Computed values

At the DFT-PBE level, I₆TeTl₂ (#14) shows a volume of the unit cell of 799.9 Å³ and a number of atoms in the cell of 18.
According to DFT-r2SCAN, BaKMg₂Si₂ (#99) has a cell volume V (Z = 1) of 168.8 Å³ and a volume per atom of 28.14 Å³.
At the DFT-r2SCAN level, K2PbO3 (Cmcm) shows a conventional cell volume of 450.8 Å³ and a number of formula units Z of 4.
According to DFT-PBEsol, C₂CrTi (#194) has a unit cell volume (8 atoms) of 70.96 Å³.